MgI2(0001) covered by Mo2B(101); r²SCAN+rVV10 (remark: this method failed a lab check: work of separation); work of separation 0.62 J m⁻²